Calculated properties

r2SCAN meta-GGA predicts that Ba3V2O3S4 (P63) has a thermal pressure coefficient along the a axis at 300 K of 2.2 MPa/K, a b-axis thermal pressure coefficient at 300 K of 2.2 MPa/K and a ∂P_c/∂T at constant strain at 300 K of 2.0 MPa/K.
r2SCAN meta-GGA predicts that tetragonal GdVO4 (I41/a) has a thermal pressure coefficient along the a axis at 300 K of 2.8 MPa/K, a b-axis thermal pressure coefficient at 300 K of 2.8 MPa/K and a ∂P_c/∂T at constant strain at 300 K of 3.2 MPa/K.
r2SCAN meta-GGA gives Ag2AlBSe4 (I-4) a thermal pressure coefficient along the a axis at 300 K of 1.9 MPa/K, a b-axis thermal pressure coefficient at 300 K of 1.9 MPa/K and a ∂P_c/∂T at constant strain at 300 K of 1.0 MPa/K.
r2SCAN meta-GGA gives perovskite YGaO3 a thermal pressure coefficient along the a axis at 300 K of 4.4 MPa/K, a b-axis thermal pressure coefficient at 300 K of 4.9 MPa/K and a ∂P_c/∂T at constant strain at 300 K of 5.1 MPa/K.